Task: estimate the r²SCAN+rVV10 shifted to the HSE06 gap result for Tl2NpI2Cl4 (C2/m).
Answer: refractive index n along [010] at λ = 589 nm 2.12, index of refraction at 589 nm along a principal axis tilted 18° from a 2.15 and refractive index (589 nm, 48° from c) 2.17

Q: What does r²SCAN shifted to the HSE06 gap give for ordered Mg0.5Hg0.5S (R3m)?
A: The refractive index for 589 nm light polarised normal to the c axis is 2.60 and the refractive index nc at 589 nm is 2.62.

Task: estimate the r²SCAN+rVV10 shifted to the HSE06 gap result for C14H17BF2N4 (P-1).
Answer: refractive index (589 nm, 21° from c) 0.00, index of refraction at 589 nm along a principal axis tilted 17° from a 1.50 and refractive index n at 34° from [010] (λ = 589 nm) 1.83

Q: What does r²SCAN+rVV10 shifted to the HSE06 gap give for Sb2Te2Se (R3m)?
A: The refractive index for 589 nm light polarised normal to the c axis is 5.31 and the refractive index nc at 589 nm is 7.10.

Task: estimate the r²SCAN shifted to the HSE06 gap result for Rb2NaNp3O12 (rubidium sodium neptunium oxide) (R-3m).
Answer: refractive index for 589 nm light polarised normal to the c axis 2.27 and refractive index nc at 589 nm 2.00

Q: What does r²SCAN+U shifted to the HSE06 gap give for BaNiF6 (barium nickel fluoride) (R-3m)?
A: The refractive index for 589 nm light polarised normal to the c axis is 1.76 and the refractive index nc at 589 nm is 1.79.

Q: What does r²SCAN shifted to the HSE06 gap give for ZnBe2S3 (zinc beryllium sulfide) (Fdd2)?
A: The a-axis refractive index at 589 nm is 2.33, the refractive index n along [010] at λ = 589 nm is 2.33 and the refractive index nc at 589 nm is 2.32.

Task: estimate the r²SCAN shifted to the HSE06 gap result for CuInTiS3 (P21/m).
Answer: index of refraction at 589 nm along a principal axis tilted 45° from a 3.85, refractive index (589 nm, 23° from c) 4.03 and refractive index n along [010] at λ = 589 nm 4.02